Within r²SCAN, AgRu3Fe3 (P3m1) (remark: the magnetic order is undecided) is found to have a total spin moment of 8.47 μB/formula unit.

Within r²SCAN, CoNiAc2O6 (P4/mmm) is found to have a total spin moment of 3.02 μB/formula unit.

Within r2SCAN+U+rVV10, vanadium(II) oxide (P3m1) is found to have a total spin moment of 0.00 μB/formula unit.

PtGeTe (P213) was studied in r²SCAN, where its total spin moment equals 0.00 μB/formula unit.

NbFeCa2O6 (P4/mmm) was studied in PBEsol (remark: doubtful; another spin order may be lower), where its total spin moment equals 2.37 μB/formula unit.

barium zinc tungstate (Fm-3m) was studied in r2SCANh, where its total spin moment equals 0.00 μB/formula unit.

BeLiN (P4/nmm) was studied in r²SCAN, where its total spin moment equals 0.00 μB/formula unit.

MnFeCo6 (Pmmm) was studied in BEEF-vdW (remark: another spin order may be lower), where its total spin moment equals 11.78 μB/formula unit.

Np2MnTl3Te6 (C2/m) was studied in r2SCAN+rVV10, where its total spin moment equals 12.07 μB/formula unit.

Within PBEsol, B2 ScPt (Pm-3m) is found to have a total spin moment of 0.00 μB/formula unit.

Within rSCAN, Pd5PtMn2 (P4/mmm) (remark: another spin order may be lower) is found to have a total spin moment of 9.84 μB/formula unit.

Within rev-vdW-DF2, Ga2Mg2Te2Se3 (P-3m1) is found to have a total spin moment of 0.00 μB/formula unit.

Within r2SCANh, GaHfCu2 (Fm-3m) is found to have a total spin moment of 0.00 μB/formula unit.

Ni2VSi2 (I4/mmm) was studied in r²SCAN (remark: another spin order may be lower), where its total spin moment equals 1.12 μB/formula unit.

Within r²SCAN, NiGaO5P (C2/c) is found to have a total spin moment of 0.00 μB/formula unit.

V2CAs (P63/mmc) was studied in OFR2, where its total spin moment equals 0.00 μB/formula unit.

Within PBEsol, LaTe2S (Cmcm) is found to have a total spin moment of 0.00 μB/formula unit.

TiNaSe2 (I-4m2) was studied in LDA (remark: another spin order may be lower), where its total spin moment equals 0.59 μB/formula unit.

ReVO6 (C2) was studied in r2SCAN+rVV10, where its total spin moment equals 0.00 μB/formula unit.

Ga3Sc5 (P63/mcm) was studied in r2SCAN+rVV10, where its total spin moment equals 0.00 μB/formula unit.

Cs2O (Fm-3m) was studied in r²SCAN, where its total spin moment equals 0.00 μB/formula unit.

Li3Cu (Fm-3m) was studied in PBEsol, where its total spin moment equals 0.00 μB/formula unit.

Within r2SCAN+rVV10, cinnabar-type mercury(II) selenide is found to have a total spin moment of 0.00 μB/formula unit.

RhV7 (Im-3m) was studied in r²SCAN, where its total spin moment equals 0.00 μB/formula unit.

Within r²SCAN, L10 CoNi (P4/mmm) is found to have a total spin moment of 2.6 μB/formula unit.

Within r2SCAN+rVV10, H2MnO2 (C2/m) is found to have a total spin moment of 0.00 μB/formula unit.

Within r2SCAN+rVV10, MnPo2 (Pa-3) is found to have a total spin moment of 0.00 μB/formula unit.

Ca3CoO6 (Fm-3m) was studied in SCAN (remark: another spin order may be lower), where its total spin moment equals 3.0 μB/formula unit.

NiBaRbO3 (P21/m) was studied in HSE06, where its total spin moment equals 0.00 μB/formula unit.

Ru2TbB2 (I4/mmm) was studied in PBEsol (remark: another spin order may be lower), where its total spin moment equals 6.15 μB/formula unit.

Within r2SCAN+rVV10, VPbCsSe4 (Pnma) is found to have a total spin moment of 0.00 μB/formula unit.

InLiSiTeSe3 (P1) was studied in r2SCAN+rVV10, where its total spin moment equals 0.00 μB/formula unit.